PbB2Se4 (Pmna) was studied in HSE06, where its formation energy equals -0.10 eV/atom.
Within r²SCAN+rVV10, CeK2Sb2S6 (C2/m) is found to have a formation energy of -1.14 eV/atom.
TiAg2Li2S4 (I-42m) was studied in PBEsol+SOC (remark: doubtful: it includes the strain energy of another functional's geometry), where its formation energy equals -0.94 eV/atom.
Within HSE06, Ga5AlCu2Gd2 (Amm2) (remark: doubtful: it includes the strain energy of another functional's geometry) is found to have a formation energy of -0.50 eV/atom.
SiTe (Cmc21) was studied in HSE06+D3, where its formation energy equals -0.02 eV/atom.
Within MACE-MPA-0 (machine-learned potential), GaAl4Sb3As2 (R3m) is found to have a formation energy of -0.24 eV/atom.
ZnZr2Mg2 (I4/mmm) was studied in r2SCAN, where its formation energy equals -0.11 eV/atom.
MnAcN2 (C2) was studied in r2SCAN, where its formation energy equals -1.06 eV/atom.
Within HSE06, Sc(OCN)(OH)2 (Ima2) is found to have a formation energy of -1.55 eV/atom.
FeKF4 (Cmcm) was studied in r²SCAN+U, where its formation energy equals -2.84 eV/atom.
Within rev-vdW-DF2, GaMg2In3Pd6 (Cmmm) (remark: doubtful: it includes the strain energy of another functional's geometry) is found to have a formation energy of -0.59 eV/atom.
Hf2Sn3S4Se6 (P3m1) was studied in HSE06+D3(BJ) (remark: doubtful: it includes the strain energy of another functional's geometry), where its formation energy equals -0.96 eV/atom.